Simulation summary

rhombohedral Fe2(NH3)2Se3 [R32, No. 155] by r2SCAN -> total spin moment per formula unit 0.00 μB
L10 NiFe by LDA -> total spin moment per formula unit 2.89 μB
monoclinic Ca4EuO(BO3)3 [Cm, No. 8] by r2SCAN (remark: the magnetic order is undecided) -> total spin moment per formula unit 6.00 μB
Nb2Ni3Ga [P63/mmc] by PBE -> total spin moment per formula unit 0.00 μB
Y11CrF36 [P1] by r2SCAN (remark: the magnetic order is undecided) -> total spin moment per formula unit 3.00 μB
tetragonal Si3C [P-4m2, No. 115] by r2SCAN -> total spin moment per formula unit 0.00 μB
orthorhombic BaCo2O4 [Pmmn, No. 59] by r2SCAN+U -> total spin moment per formula unit 0.00 μB
double perovskite Ca2ScOsO6 by r2SCAN (remark: not the ground state) -> total spin moment per formula unit 3.0 μB
Cs2Te3 [Cmc21] by r2SCAN -> total spin moment per formula unit 0.00 μB
tetragonal NdRhGe3 [I4mm, No. 107] by r2SCAN (remark: 4f moments left out) -> total spin moment per formula unit 0.00 μB
ZnAl2S4 [Fd-3m] by HSEsol -> total spin moment per formula unit 0.00 μB
monoclinic IrSbAs [P21/c, No. 14] by r2SCAN+rVV10 -> total spin moment per formula unit 0.00 μB
monoclinic La2BiI5 [C2/m, No. 12] by r2SCAN+D4 -> total spin moment per formula unit 0.00 μB
monoclinic Ta3HfMn2Sb2 [Pm, No. 6] by PBEsol (remark: another spin order may be lower) -> total spin moment per formula unit 2.76 μB
tetragonal KMgAlF6 [P4mm, No. 99] by r2SCAN -> total spin moment per formula unit 0.00 μB
NaCl-type NpN by PBEsol+SOC (remark: another spin order may be lower) -> total spin moment per formula unit 2.21 μB